Simulation summary

Within r²SCANh, Zn16Sn16As8P23N (space group P2) is found to have a volume of the conventional unit cell (64 atoms) of 1458 Å³.
ZrCs2F6 (space group #164) was studied in r²SCAN+SOC, where its volume of the unit cell (9 atoms) equals 176.6 Å³ and its volume per atom equals 19.62 Å³.